First-principles data

Sc2O3 (scandium(III) oxide) (space group R-3) | DFT-r2SCAN | m_e* in the ab plane: 1.7 m0 | electron effective mass along the c axis: 1.3 m0
Cs3TlFe2Cl8 (space group C2) | r²SCAN+U+rVV10 | electron mass 6° off the a-axis: 8.2 m0 | electron effective mass along b: 11 m0 | electron effective mass along a direction 6° from the reciprocal axis c*: 21 m0